{"compound": "In₂Se₃ (diindium triselenide)", "space_group": "Cc, No. 9", "method": "r2SCAN and r2SCAN+rVV10", "remark": "signs depend on the cell's orientation", "Pockels coefficient (r33) [pm/V]": -12.5, "Pockels coefficient (r23) [pm/V]": 5.91, "Pockels coefficient (r21) [pm/V]": -5.30, "Pockels coefficient (r62) [pm/V]": -5.10, "Pockels coefficient (r42) [pm/V]": 4.09, "Pockels coefficient (r13) [pm/V]": 3.55}
{"compound": "AgCuAl₂O₄", "space_group": "P6̄m2, No. 187", "method": "DFT-r2SCAN", "remark": "signs depend on the cell's orientation", "Pockels coefficient (r22) [pm/V]": -0.17}
{"compound": "Cu₂BeGeS₄", "space_group": "I4̄2m, No. 121", "method": "DFT-r2SCAN", "remark": "signs depend on the cell's orientation", "Pockels coefficient (r41) [pm/V]": -1.44, "Pockels coefficient (r63) [pm/V]": -1.24}
{"compound": "Ti₂Pt₂AlSb", "space_group": "I4̄2d, No. 122", "method": "DFT-r2SCAN", "remark": "signs depend on the cell's orientation", "Pockels coefficient (r63) [pm/V]": 1.42, "Pockels coefficient (r41) [pm/V]": 1.37}
{"compound": "BaS₃ (barium trisulfide)", "space_group": "P4̄2₁m, No. 113", "method": "r2SCAN and r2SCAN+rVV10", "remark": "signs depend on the cell's orientation", "Pockels coefficient (r41) [pm/V]": 0.81, "Pockels coefficient (r63) [pm/V]": 0.69}
{"compound": "Ga₄SnS₇", "space_group": "Pc, No. 7", "method": "DFT-r2SCAN", "remark": "signs depend on the cell's orientation", "Pockels coefficient (r33) [pm/V]": -11.5, "Pockels coefficient (r23) [pm/V]": 2.62, "Pockels coefficient (r31) [pm/V]": -2.50, "Pockels coefficient (r51) [pm/V]": 2.44, "Pockels coefficient (r11) [pm/V]": 1.71, "Pockels coefficient (r13) [pm/V]": 1.35}
{"compound": "GeO2", "space_group": "C2", "method": "DFT-r2SCAN", "remark": "signs depend on the cell's orientation", "Pockels coefficient (r43) [pm/V]": -1.43, "Pockels coefficient (r32) [pm/V]": -1.32, "Pockels coefficient (r22) [pm/V]": 1.01, "Pockels coefficient (r61) [pm/V]": 0.72, "Pockels coefficient (r41) [pm/V]": 0.43, "Pockels coefficient (r12) [pm/V]": 0.41}
{"compound": "Nb₂FeNiSn₂", "space_group": "I4̄2d, No. 122", "method": "DFT-r2SCAN", "remark": "signs depend on the cell's orientation", "Pockels coefficient (r63) [pm/V]": 2.68, "Pockels coefficient (r41) [pm/V]": 2.22}
{"compound": "SrSi₆N₈", "space_group": "Imm2, No. 44", "method": "DFT-r2SCAN", "remark": "signs depend on the cell's orientation", "Pockels coefficient (r23) [pm/V]": -1.06, "Pockels coefficient (r13) [pm/V]": -0.48, "Pockels coefficient (r33) [pm/V]": 0.40, "Pockels coefficient (r42) [pm/V]": -0.32, "Pockels coefficient (r51) [pm/V]": 0.16}
{"compound": "CsNa3P4O12·4H2O", "space_group": "Imm2", "method": "DFT-r2SCAN", "remark": "signs depend on the cell's orientation", "Pockels coefficient (r13) [pm/V]": -1.58, "Pockels coefficient (r42) [pm/V]": 1.11, "Pockels coefficient (r51) [pm/V]": -0.91, "Pockels coefficient (r23) [pm/V]": 0.61, "Pockels coefficient (r33) [pm/V]": -0.50}
{"compound": "SrCaMo₂O₈", "space_group": "I4̄m2, No. 119", "method": "DFT-r2SCAN", "remark": "signs depend on the cell's orientation", "Pockels coefficient (r13) [pm/V]": 1.14, "Pockels coefficient (r51) [pm/V]": 0.46}
{"compound": "BiZn₂SbO₆", "space_group": "R3, No. 146", "method": "DFT-r2SCAN", "remark": "signs depend on the cell's orientation", "Pockels coefficient (r33) [pm/V]": -24.0, "Pockels coefficient (r51) [pm/V]": -1.57, "Pockels coefficient (r11) [pm/V]": -0.32, "Pockels coefficient (r22) [pm/V]": -0.27, "Pockels coefficient (r41) [pm/V]": -0.09, "Pockels coefficient (r13) [pm/V]": 0.01}
{"compound": "NaSrAs", "space_group": "P-62m", "method": "r2SCAN and r2SCAN+rVV10", "remark": "signs depend on the cell's orientation", "Pockels coefficient (r11) [pm/V]": -2.27}
{"compound": "LaGaOSe₂", "space_group": "Pca2₁, No. 29", "method": "DFT-r2SCAN", "remark": "signs depend on the cell's orientation", "Pockels coefficient (r33) [pm/V]": 1.57, "Pockels coefficient (r42) [pm/V]": -0.68, "Pockels coefficient (r51) [pm/V]": -0.63, "Pockels coefficient (r13) [pm/V]": -0.56, "Pockels coefficient (r23) [pm/V]": -0.41}
{"compound": "TeSe", "space_group": "P1, No. 1", "method": "r2SCAN and r2SCAN+rVV10", "remark": "signs depend on the cell's orientation", "Pockels coefficient (r53) [pm/V]": -2.28, "Pockels coefficient (r13) [pm/V]": 2.04, "Pockels coefficient (r31) [pm/V]": -2.04, "Pockels coefficient (r43) [pm/V]": 1.97, "Pockels coefficient (r61) [pm/V]": 1.58, "Pockels coefficient (r12) [pm/V]": 1.32}
{"compound": "γ-BaAlF5", "space_group": "P21", "method": "DFT-r2SCAN", "remark": "signs depend on the cell's orientation", "Pockels coefficient (r41) [pm/V]": -0.06, "Pockels coefficient (r52) [pm/V]": 0.01}
{"compound": "LiIO3", "space_group": "Pna21", "method": "DFT-r2SCAN", "remark": "signs depend on the cell's orientation", "Pockels coefficient (r33) [pm/V]": 5.80, "Pockels coefficient (r51) [pm/V]": 4.70, "Pockels coefficient (r23) [pm/V]": 4.68, "Pockels coefficient (r42) [pm/V]": 3.97, "Pockels coefficient (r13) [pm/V]": 2.47}
{"compound": "MoS₂ (molybdenum(IV) sulfide)", "space_group": "P6̄m2, No. 187", "method": "r2SCAN and r2SCAN+rVV10", "remark": "signs depend on the cell's orientation", "Pockels coefficient (r22) [pm/V]": -0.03}
{"compound": "MoO₃ (molybdic oxide)", "space_group": "R3c, No. 161", "method": "DFT-r2SCAN", "remark": "signs depend on the cell's orientation", "Pockels coefficient (r51) [pm/V]": -25.1, "Pockels coefficient (r33) [pm/V]": -21.5, "Pockels coefficient (r22) [pm/V]": -13.4, "Pockels coefficient (r13) [pm/V]": -11.5}
{"compound": "Na2S4O6·2H2O", "space_group": "C2", "method": "DFT-r2SCAN", "remark": "signs depend on the cell's orientation", "Pockels coefficient (r43) [pm/V]": 2.45, "Pockels coefficient (r63) [pm/V]": -0.87, "Pockels coefficient (r41) [pm/V]": -0.79, "Pockels coefficient (r12) [pm/V]": -0.61, "Pockels coefficient (r32) [pm/V]": 0.55, "Pockels coefficient (r61) [pm/V]": 0.40}
{"compound": "Nd₃TaO₇", "space_group": "C222₁, No. 20", "method": "DFT-r2SCAN", "remark": "signs depend on the cell's orientation", "Pockels coefficient (r41) [pm/V]": 0.59, "Pockels coefficient (r63) [pm/V]": -0.21, "Pockels coefficient (r52) [pm/V]": 0.12}
{"compound": "BaBe(PO₄)F", "space_group": "Cc, No. 9", "method": "DFT-r2SCAN", "remark": "signs depend on the cell's orientation", "Pockels coefficient (r33) [pm/V]": -2.69, "Pockels coefficient (r53) [pm/V]": 1.84, "Pockels coefficient (r23) [pm/V]": 1.83, "Pockels coefficient (r62) [pm/V]": -1.72, "Pockels coefficient (r21) [pm/V]": -1.45, "Pockels coefficient (r31) [pm/V]": 1.44}
{"compound": "BaLa₂Ge₂S₈", "space_group": "Cc, No. 9", "method": "r2SCAN and r2SCAN+rVV10", "remark": "signs depend on the cell's orientation", "Pockels coefficient (r11) [pm/V]": 1.25, "Pockels coefficient (r31) [pm/V]": 0.83, "Pockels coefficient (r13) [pm/V]": -0.73, "Pockels coefficient (r33) [pm/V]": -0.64, "Pockels coefficient (r21) [pm/V]": 0.53, "Pockels coefficient (r62) [pm/V]": 0.51}
{"compound": "Zr₂Se₃S₃", "space_group": "Pm, No. 6", "method": "r2SCAN and r2SCAN+rVV10", "remark": "signs depend on the cell's orientation", "Pockels coefficient (r11) [pm/V]": 3.41, "Pockels coefficient (r51) [pm/V]": -0.61, "Pockels coefficient (r13) [pm/V]": -0.47, "Pockels coefficient (r31) [pm/V]": -0.42, "Pockels coefficient (r33) [pm/V]": -0.31, "Pockels coefficient (r53) [pm/V]": -0.29}
{"compound": "Cu₂GaAlTe₄", "space_group": "I4̄, No. 82", "method": "r2SCAN and r2SCAN+rVV10", "remark": "signs depend on the cell's orientation", "Pockels coefficient (r41) [pm/V]": -4.49, "Pockels coefficient (r63) [pm/V]": -4.43, "Pockels coefficient (r51) [pm/V]": -0.04, "Pockels coefficient (r13) [pm/V]": 0.00}
{"compound": "MgGa₂TeSe₃", "space_group": "P1, No. 1", "method": "r2SCAN and r2SCAN+rVV10", "remark": "signs depend on the cell's orientation", "Pockels coefficient (r51) [pm/V]": 0.80, "Pockels coefficient (r42) [pm/V]": -0.77, "Pockels coefficient (r13) [pm/V]": 0.73, "Pockels coefficient (r31) [pm/V]": -0.70, "Pockels coefficient (r43) [pm/V]": 0.66, "Pockels coefficient (r32) [pm/V]": 0.64}
{"compound": "wurtzite lithium chloride", "method": "DFT-r2SCAN", "remark": "signs depend on the cell's orientation", "Pockels coefficient (r33) [pm/V]": 1.67, "Pockels coefficient (r13) [pm/V]": -0.58, "Pockels coefficient (r51) [pm/V]": -0.50}
{"compound": "CaSn₃S₄", "space_group": "Pm, No. 6", "method": "r2SCAN and r2SCAN+rVV10", "remark": "signs depend on the cell's orientation", "Pockels coefficient (r23) [pm/V]": -2.98, "Pockels coefficient (r31) [pm/V]": -2.04, "Pockels coefficient (r13) [pm/V]": 0.85, "Pockels coefficient (r42) [pm/V]": -0.07}
{"compound": "BeZnSn₂As₄", "space_group": "I4̄, No. 82", "method": "DFT-r2SCAN", "remark": "signs depend on the cell's orientation", "Pockels coefficient (r63) [pm/V]": -1.69, "Pockels coefficient (r41) [pm/V]": -1.54, "Pockels coefficient (r51) [pm/V]": 0.62, "Pockels coefficient (r13) [pm/V]": 0.48}
{"compound": "åkermanite (dicalcium magnesium disilicate)", "method": "DFT-r2SCAN", "remark": "signs depend on the cell's orientation", "Pockels coefficient (r41) [pm/V]": 0.06, "Pockels coefficient (r63) [pm/V]": 0.02}
{"compound": "wurtzite-derived cadmium germanium nitride", "method": "DFT-r2SCAN", "remark": "signs depend on the cell's orientation", "Pockels coefficient (r13) [pm/V]": -0.50, "Pockels coefficient (r42) [pm/V]": 0.23, "Pockels coefficient (r51) [pm/V]": -0.18, "Pockels coefficient (r33) [pm/V]": -0.10, "Pockels coefficient (r23) [pm/V]": -0.01}
{"compound": "RbNbB2O6", "space_group": "Pmn21", "method": "DFT-r2SCAN", "remark": "signs depend on the cell's orientation", "Pockels coefficient (r33) [pm/V]": -2.23, "Pockels coefficient (r13) [pm/V]": 1.80, "Pockels coefficient (r23) [pm/V]": 0.74, "Pockels coefficient (r51) [pm/V]": -0.67, "Pockels coefficient (r42) [pm/V]": -0.28}